* NiAsO$_{4}$ (No. 109): r2SCAN+U and HSE06 (remark: signs depend on the cell's orientation) piezoelectric stress coefficient (e15) -0.18 C/m², piezoelectric stress coefficient (e31) -0.80 C/m², piezoelectric stress coefficient (e33) 1.74 C/m²
* Pb$_{5}$SnSe$_{6}$ (No. 12): r²SCAN formation energy -0.63 eV/atom
* Sr$_{2}$PtGa (No. 160): r2SCAN+rVV10 states at the Fermi level per eV per atom of its element (Sr 4d) 0.69, states at the Fermi level per eV per atom of its element (Pt 5d) 0.31, states at the Fermi level per eV per atom of its element (Ga 4s) 0.068, states at the Fermi level per eV per atom of its element (Ga 4p) 1.12
* MnNbVO$_{6}$ (No. 11): r2SCAN+U electron effective mass 9.50 m_e
* Ni$_{2}$MnIn (No. 225): r²SCAN (remark: elastically unstable) density 8.71 g/cm³
* uklonskovite (NaMg(SO$_{4}$)F·2H$_{2}$O): r²SCAN electron Frohlich coupling 3.24, electron polaron binding 208 meV, electron polaron mass 1.0 m_e, hole Frohlich coupling 12.2, mean longitudinal polar phonon 62 meV
* Ti2CF2, sheet: r2SCAN+D3(BJ)-ATM work function 4.63 eV
* Ba$_{3}$Ta$_{3}$O$_{10}$ (No. 65): r²SCAN formation energy -3.21 eV/atom
* Cmcm CaSO4(010) on Pca21 HfO2(100): r2SCAN+rVV10 work of separation 0.830 J/m², shortest distance across 2.36 Å, interface dipole -0.579 eV
* YFeRuP$_{2}$ (No. 119): r²SCAN elastic constant (C11) 339 GPa, elastic constant (C12) 126 GPa, elastic constant (C13) 90.9 GPa, elastic constant (C33) 210 GPa, elastic constant (C44) 108 GPa, elastic constant (C66) 148 GPa
* AgBSe$_{2}$ (No. 12): r2SCAN+rVV10 electron mass within layers 0.31 m_e, electron density of states mass 0.49 m_e, effective density of conduction states at 300 K 8.5e+18 per cm³, distance to the next conduction band 1.34 eV, hole mass 0.69 m_e, hole mass within layers 0.70 m_e
* geikielite (magnesium metatitanate) (No. 148), element: Ti: PBEsol, harmonic root-mean-square displacement of Ti along one axis at 298 K by PBEsol 0.063 Å
* α-W (110)/orthorhombic Ca$_{3}$GeO (110) interface: r2SCAN+rVV10 (remark: this method failed a lab check: work of separation) work of separation 2.56 J/m²
* K$_{3}$MnCrO$_{8}$ (No. 160): r²SCAN bulk over shear modulus 1.94, longitudinal sound speed 4.25 km/s, transverse sound speed 2.35 km/s, mean sound speed 2.62 km/s, Debye temperature 312 K, minimum lattice thermal conductivity 0.80 W/(m K)
* α-SrSiO3 (C2/c): r²SCAN strongest Raman line 975 cm-1, strongest Raman line percent of area 28, strongest Raman line efficiency 29 ×10⁻⁹ per cm per sr, total Raman efficiency 100 ×10⁻⁹ per cm per sr, mean electronic permittivity 2.64
* AgPb3Br6Cl2 (C2/m): r2SCAN+rVV10 volume 32.7 Å³/atom
* Cs4RhO5 (I4): r²SCAN Neel temperature 6.9 K, mean field temperature 9.2 K, Curie Weiss temperature -11 K, magnon bandwidth 1.7 meV, fastest magnon speed 1.1 km/s, slowest magnon speed 0.76 km/s
* Y$_{9}$Al$_{3}$SO$_{2}$ (No. 164), +1.5% uniaxial strain along [0001], other dimensions held: HSE computed band gap 0.00 eV
* Hf2ZrAu4Sn4 (I-42m), 119Sn Mössbauer spectrum: r²SCAN mean isomer shift against CaSnO3 or SnO2 1.67 mm/s
* Sc2TeO6 (P321): G0W0 from r2SCAN computed band gap by G0W0 5.79 eV
* RbLi2InBr6 (R-3, no. 148): r2SCAN+rVV10 mean Bader charge (Rb) 0.87 e, mean Bader charge (Li) 0.91 e, mean Bader charge (In) 1.55 e, mean Bader charge (Br) -0.71 e
* Ca2PdAu (Fm-3m): r²SCAN formation energy -0.75 eV/atom
* Hf$_{2}$CS (No. 160): r²SCAN shear modulus 134 GPa, Young's modulus 323 GPa, Poisson ratio 0.21, density 11.2 g/cm³, hydrostatic bulk modulus 184 GPa, universal anisotropy index 0.03
* V5Ru4Co (P4/mmm): r²SCAN volume 13.2 Å³/atom